With Boltzmann equation in PET-MAD, on a structure that the potential relaxed and DFT didn't, we obtain for Cd2Ge2AsP3 (C2) (temperature: 300) a mean LTC at 300 K (phonon Boltzmann equation, machine-learned force field) of 10.24 W/m-K, a lattice thermal conductivity along the most conductive direction at 300 K from the Boltzmann transport equation with a machine-learned potential of 10.76 W/m-K, a LTC in the most thermally resistive direction at 300 K from the phonon Boltzmann equation with MLIP force constants of 9.87 W/m-K, a lattice thermal conductivity anisotropy ratio κ_max/κ_min at 300 K (BTE, machine-learned potential) of 1.09, a mean lattice contribution to the thermal conductivity at 300 K with all elements monoisotopic (Boltzmann equation, machine-learnt potential) of 10.49 W/m-K and a mean ratio of phonon linewidth to phonon frequency at 300 K from the Boltzmann equation with MLIP force constants of 0.92 %. With DFT-r2SCAN, we obtain for Mn2RhSe4 (Cm) an average on-site force constant of Mn of 85 N/m, an average on-site force constant of Rh of 187 N/m and an average on-site force constant of Se of 109 N/m. With DFT-r2SCAN, we obtain for Ir3Cr on amorphous SiO2 (remark: a learned potential made the glass) an effective work function of 4.64 eV, a separated-electrode WF of 4.94 eV and a work of separation W_sep without relaxation of 0.805 J m⁻². With DFT-HSE06, we obtain for Sr2SnGeTe5 (Cmc21) a calculated band gap of 0.00 eV. With DFT-r2SCAN, we obtain for a Ca2SeS(10-14) slab (R-3m) (top layer Ca2SeS, then Ca2SeS, from the bulk band edges) a surface ionization potential (IP) of 4.91 eV. Calculations on YNbON2 (P1) with r²SCAN + spin-orbit coupling yield a SOC-corrected r2SCAN band gap of 1.64 eV. With r²SCAN+rVV10, we obtain for a fcc Cu(111)/orthorhombic Ca3VN3(010) junction (remark: this method failed a lab check: work of separation) an interface separation energy of 1.25 J m⁻². Calculations on LaYCu2O2Te2 (P4mm) with DFT-r2SCAN (remark: has imaginary modes) yield a softest phonon mode frequency (negative if unstable) of -11 cm⁻¹, a maximum phonon frequency of 530 cm⁻¹ and a highest zone-center longitudinal optical phonon frequency of 527 cm⁻¹. Calculations on LaSc5Zn6 (Immm) with DFT-r2SCAN yield a lanthanum electric field gradient (V_zz) of -5.10 ×10²¹ V/m², a quadrupole asymmetry parameter for lanthanum of 0.11, an absolute value of the nuclear quadrupole coupling constant of lanthanum of 25.4 MHz and a highest nuclear quadrupole resonance frequency of lanthanum of 5.44 MHz. With r²SCAN+rVV10 and r²SCAN, we obtain for NaB(OH)4 (P21/c) a Froehlich coupling parameter of the electron polaron of 2.56, a binding energy of the electron polaron of 192 meV, an electron polaron mass of 0.92 mₑ, a hole Fröhlich coupling constant of 9.69 and an average LO phonon energy of 73 meV. Calculations on a neutral Si-site vacancy in 1T-SiTe2 (P-3m1) (Si-rich) with r²SCAN+rVV10 (remark: ends as Te on Si's site beside a vacancy of Te) yield a formation energy without structural relaxation of 1.56 eV. Calculations on Sc3CdGa2 (P4/mmm) with DFT-r2SCAN yield a ρ of 5.449 g/cc, a mean NN distance of 2.913 Å, an a of 3.373 Å, a length of lattice vector c of 10.36 Å and a mean distance between the cadmium site and the 8 closest atoms of 3.040 Å. With r²SCAN+rVV10, we obtain for C14H15BrN2O (P21) an elastic constant C46 of -1.5 GPa. Calculations on Ca2Pd3As3 (Immm) with DFT-r2SCAN yield an imaginary part of the interband dielectric function at 0.5 eV of 34, an imaginary part of the interband dielectric function at 0.75 eV of 36, an imaginary part of the interband dielectric function at 1 eV of 22, an imaginary part of the interband dielectric function at 1.25 eV of 17, an imaginary part of the interband dielectric function at 1.5 eV of 15 and an imaginary part of the interband dielectric function at 2 eV of 12. With r²SCAN+rVV10, we obtain for a-Ta-Bi-Ti-O (cation ratio Ta:Bi:Ti = 50:30:20) (remark: a learned potential made the glass) a ⟨Z*⟩ of Bi of 4.45 e, a ⟨Z*⟩ of O of -2.58 e, a ⟨Z*⟩ of Ta of 6.16 e and a ⟨Z*⟩ of Ti of 5.04 e. Calculations on R-3c TeO3(0001) on R-3 ZnGeO3(0001) with r²SCAN+rVV10 yield an interface separation energy of 1.89 J m⁻², a minimum atom–atom distance between film and substrate of 1.85 Å and an interface dipole potential of 0.967 eV. Calculations on TiMnH (Pmma) (double counting: fixed, bands: r2scan, kelvin: 600) with r²SCAN+DMFT at 600 K with a fixed double counting, paramagnetic yield an energy gap from paramagnetic DMFT of 0.0 eV, a correlation-induced mass enhancement calculated with DMFT of 1.37, a γ per formula unit (DMFT) of 4.9 mJ/(mol K²), a max. long-lived local moment m_z (DMFT, PM phase) of 0.31 Bohr magnetons and a maximum instantaneous local moment along a single axis (DMFT) of 1.79 Bohr magnetons. Calculations on Tl3YPu2S6 (C2/m) with r²SCAN+rVV10 yield a calculated band gap of 0.87 eV. With DFT (LDA), we obtain for a neutral Ca-site vacancy in CaMg2PAs (P3m1) (45-atom cell, from the pure elements) (remark: doubtful: it includes the strain energy of another functional's geometry) a formation enthalpy of 5.48 eV. Calculations on Y2Rh2Co (Immm) (at 15 GPa) with DFT-PBEsol yield an a of 3.970 Å, a ρ of 8.731 g/cc, a mean NN distance of 2.539 Å and a mean distance between the rhodium site and the 10 closest atoms of 2.710 Å. Calculations on Sn on the Mo site in 2H-MoS2 (P63/mmc) with DFT-HSE06 yield an E(−/0) - E_VBM of 0.38 eV, an E_CBM - E(−/0) of 1.08 eV, an E(2−/−) - E_VBM of 1.01 eV and an E_CBM - E(2−/−) of 0.45 eV. With DFT-r2SCAN, we obtain for Ta3Cr (P4/mmm) a 5d orbital population per Ta atom (occupied states) of 4.0, a centre of gravity of the occupied Ta 5d states with respect to the Fermi energy of -1.95 eV, a 3d orbital population per Cr atom (occupied states) of 5.2 and a centre of gravity of the occupied Cr 3d states with respect to the Fermi energy of -1.46 eV. Calculations on Fe9Ti7O24 (P1) with r²SCAN+U yield an E_f of -2.47 eV/atom. With r²SCAN+rVV10, we obtain for a bcc Li(110)/cubic Lu2O3(110) junction a minimum atom–atom distance between film and substrate of 1.89 Å and an interface dipole potential of 2.01 eV. With r²SCAN+rVV10, we obtain for C15H17Cl2NO (Cc) an absolute value of the nuclear quadrupole coupling constant of nitrogen of 5.92 MHz and a highest nuclear quadrupole resonance frequency of nitrogen of 4.60 MHz. With DFT-r2SCAN, we obtain for MgZn3O4 (Pmn21) (at 300 K) a median heat-carrier MFP of 140 nm, a median heat-carrier speed of 2.8 km s⁻¹ and a κ-weighted median phonon relaxation time of 44 ps. Calculations on Y2Zr2O7 (C2/m) with DFT-HSE06 yield a calculated widest band gap in the vicinity of the Fermi level of 6.016 eV and a calculated ε(lowest unoccupied) − ε(highest occupied) of 6.016 eV. Calculations on Ca2PbOsO6 (R3) with DFT-r2SCAN yield a 2p orbital population per O atom (occupied states) of 5.0 and a centre of gravity of the occupied O 2p states with respect to the Fermi energy of -3.66 eV. Calculations on Ti2Fe2Ir2ZnAl (P-4m2) with DFT-r2SCAN yield an aluminum electric field gradient (V_zz) of -0.33 ×10²¹ V/m², a quadrupole asymmetry parameter for aluminum of 0.59, an absolute value of the nuclear quadrupole coupling constant of aluminum of 1.16 MHz and a highest nuclear quadrupole resonance frequency of aluminum of 0.327 MHz. With r²SCAN + spin-orbit coupling, we obtain for Ti2FeRh2CuAl2 (P-4m2) a magnetocrystalline anisotropy constant of 0.13 MJ/m³ and an E_MCA of 0.090 meV per magnetic atom. Calculations on filled beta-Mn-type Mo3Re2C with DFT-r2SCAN yield a plasma energy ħω_p of 2.10 eV, a Fermi-surface rms average of v_F of 1.73 ×10⁵ m/s and a product of resistivity and mean free path of 21.0 ×10⁻¹⁶ Ω m². With r²SCAN+rVV10, we obtain for C4H10N4O2 (P-1) a conduction-band density-of-states effective mass of 1.6 mₑ, an effective density of states in the conduction band at 300 K of 5.3e+19 per cm³, an energy distance from the lowest conduction band to the next of 0.28 eV, a hole mass of 7.0 mₑ, a valence-band density-of-states effective mass of 8.7 mₑ and an effective density of states for holes at T = 300 K of 6.4e+20 per cm³.